Compound & Space group & Theory & Remark & Result \\
\hline
amorphous ZnO–In2O3–ZrO2–Ga2O3 (42.8 mol% ZnO, 18.9 mol% In2O3, 31.4 mol% ZrO2, 6.9 mol% Ga2O3) & - & r2SCAN+rVV10 & a learned potential made the glass; this method failed its lab check; its conductivities tend to be low & Allen-Feldman thermal conductivity (600 K) 0.965 W/(m K) \\
orthorhombic K2BeH4 (potassium beryllium hydride) & Pnma & r2SCAN & - & electron density of states mass 1.7 m_e; effective density of conduction states at 300 K 5.6e+19 per cm³; distance to the next conduction band 0.00 eV; hole mass 3.1 m_e; hole density of states mass 5.5 m_e; effective density of valence states at 300 K 3.2e+20 per cm³ \\